DFT results

PW91 run on fluorite-type PtGa2 finished: unit cell volume (12 atoms) = 219.7 Å³, volume per atom = 18.31 Å³
r2SCAN run on AgFeO(SO4) (C2/c) finished: unit cell volume (Z = 4) = 380.8 Å³
r2SCAN run on ScZn3 (Cmcm) finished: unit cell volume (Z = 4) = 259.2 Å³
PBEsol run on BaNiCuSi (P-6m2, no. 187) finished: unit-cell volume = 159.0 Å³, number of formula units Z = 2
r2SCAN+U run on RaCo2(PO4)2 (R-3, no. 148) finished: volume of the conventional unit cell (hexagonal axes) = 493.4 Å³, number of atoms in the cell = 39
rev-vdW-DF2 run on MgGe2ZnO4 (Pmm2) finished: unit cell volume (8 atoms) = 125.7 Å³, volume per atom = 15.71 Å³
PBEsol run on Co2NI (P3m1, no. 156) (remark: doubtful) finished: conventional cell volume = 58.66 Å³, number of atoms in the cell = 4
PBE run on Ba4SnPbO8 (P2/m, no. 10) finished: conventional cell volume = 250.0 Å³, number of formula units Z = 1
r2SCAN run on Na2AuBi (Cmcm, no. 63) finished: unit cell volume = 424.3 Å³, number of atoms in the cell = 16, volume per atom = 26.52 Å³
MEAM (force field) run on VPd5 (Cmmm, no. 65) finished: unit cell volume (Z = 2) = 174.7 Å³
r2SCAN run on CaBe2(BO3)2 (P-1) finished: volume of the conventional unit cell (11 atoms) = 104.3 Å³
SevenNet-l3i5 (machine-learned potential) run on ScNbC2 (R-3m, no. 166) finished: conventional cell volume (hexagonal axes, 12 atoms) = 143.2 Å³, volume per atom = 11.93 Å³